DFT results

Within r²SCAN+rVV10, PbCuCmSe3 (space group Cmcm) is found to have a formation energy of -1.12 eV per atom.
Within r²SCAN, a neutral missing O atom (v_O) in tetragonal barium molybdate(VI) (O-rich) is found to have a formation energy of 5.26 eV.